Q: What does r2SCAN+rVV10 give for monoclinic C8H6Cl2HgN4 (P2/c)?
A: The incompressibility is 20 GPa.